{"compound": "tetragonal carborundum (SiC)", "space_group": "P-4m2", "method": "PBEsol", "cell volume V [Å³]": 84.03, "number of formula units Z": 4}
{"compound": "tetragonal Ir7 Os4 Ta5", "space_group": "P-42m", "method": "PBE", "cell volume V (Z = 1) [Å³]": 245.8}
{"compound": "orthorhombic Ba4 Br5 P1", "space_group": "Immm", "method": "PBEsol", "cell volume V [Å³]": 763.6, "number of atoms in the cell": 20}
{"compound": "NiAl3", "space_group": "R-3m", "method": "PET-OMat-S (machine-learned potential)", "cell volume V (hexagonal axes, Z = 3) [Å³]": 173.5}
{"compound": "scheelite-type calcium molybdenum oxide", "space_group": "I4_1/a", "method": "rev-vdW-DF2", "cell volume V (24 atoms) [Å³]": 311.8}
{"compound": "aluminium (Al)", "method": "PBEsol", "cell volume V [Å³]": 64.32, "number of atoms in the cell": 4}
{"compound": "tetragonal C4 Hf3 V1", "space_group": "I4/mmm", "method": "PET-OMat-S (machine-learned potential)", "cell volume V [Å³]": 187.6, "number of atoms in the cell": 16, "volume per atom [Å³]": 11.72}
{"compound": "rhombohedral F6 Rb1 V1", "space_group": "R-3m", "method": "PBEsol", "cell volume V (hexagonal axes) [Å³]": 382.3, "number of atoms in the cell": 24}
{"compound": "tetragonal Ca1 Ir2 Zn4", "space_group": "I4/mmm", "method": "PET-OMAD-S (machine-learned potential)", "cell volume V [Å³]": 216.0, "number of atoms in the cell": 14}
{"compound": "Sr3In(BO3)3", "space_group": "R-3", "method": "HSE06", "cell volume V (hexagonal axes) [Å³]": 1191, "number of atoms in the cell": 96}
{"compound": "cubic barium dichloride", "space_group": "Fm-3m", "method": "PET-MAD-S 1.6 (machine-learned potential)", "cell volume V [Å³]": 395.4, "number of formula units Z": 4, "volume per atom [Å³]": 32.95}
{"compound": "tetragonal Ag1 Hg2 In1 Se4", "space_group": "I-42m", "method": "r²SCAN+rVV10", "cell volume V (16 atoms) [Å³]": 452.6}
{"compound": "hexagonal B1 I1 O1", "space_group": "P6_3/m", "method": "PBE", "cell volume V (18 atoms) [Å³]": 589.9}
{"compound": "rhombohedral Mo1 S4 W1", "space_group": "R3m", "method": "SevenNet-l3i5+D3(BJ) (machine-learned potential)", "cell volume V (hexagonal axes) [Å³]": 312.0, "number of formula units Z": 3}
{"compound": "cubic Co1 Fe3 Ti4", "space_group": "Im-3m", "method": "r2SCAN", "cell volume V (Z = 2) [Å³]": 209.0, "volume per atom [Å³]": 13.06}
{"compound": "monoclinic Ca1 In4 Sb2", "space_group": "C2/m", "method": "HSE12", "cell volume V [Å³]": 384.3, "number of atoms in the cell": 14}